Simulation summary

CrDyO6Te in P-31c, no. 163; r²SCAN+U; √⟨u_c²⟩ of O at 298 K: 0.078 Å; square root of the mean-square displacement (MSD) of O along an axis normal to c at 298 K: 0.073 Å
cubic NiAl(110) grown on rhombohedral BaTiO3(11-20), coincidence cell 2; r²SCAN+rVV10; smallest cross-interface atomic separation: 1.79 Å; interface dipole potential: 1.32 eV
CsLiY2Te4 in Cmcm; r²SCAN+rVV10; mean Cs Bader volume: 36.6 Å³; mean Li Bader volume: 3.7 Å³; mean Y Bader volume: 17.0 Å³; mean Te Bader volume: 48.9 Å³
C14H8O2N2Br2 in P-1, no. 2; r²SCAN+rVV10; EFG tensor eigenvalue Vzz for O: -17.1 ×10²¹ V/m²; quadrupole asymmetry parameter for oxygen: 0.03; absolute value of the nuclear quadrupole coupling constant of oxygen: 10.6 MHz; highest-frequency O NQR line: 3.18 MHz; EFG tensor eigenvalue Vzz for N: -7.06 ×10²¹ V/m²; quadrupole asymmetry parameter for nitrogen: 0.47
Rb4S4V in P42/nmc, no. 137; r²SCAN+rVV10; Bader partial charge averaged over Rb sites: 0.81 e; Bader partial charge averaged over V sites: 1.56 e; Bader partial charge averaged over S sites: -1.20 e
insoluble anhydrite (CaO4S); DFT (r2SCAN); average on-site force constant of Ca: 116 N/m; average on-site force constant of S: 1266 N/m; average on-site force constant of O: 368 N/m
As4CaMg5(10-10) slab in P-3m1, no. 164, a half-occupied layer of Mg2As2 termination above a half-occupied layer of Mg2As2 and CaMg; DFT (r2SCAN); E − E_VBM of occupied surface states: 0.31 eV; direction-averaged surface stress (tensile positive): -0.5 N/m
bixbyite O3Sc2, Sc self-interstitial, in the growth that favours it most; r²SCAN with HSE06 band edges; defect formation energy of the +3 charge state for EF at the valence band edge: -9.10 eV; defect formation energy of the +2 charge state for EF at the valence band edge: -5.30 eV; defect formation energy of the 0 charge state for EF at the valence band edge: 4.21 eV; defect formation energy of the -1 charge state for EF at the valence band edge: 9.43 eV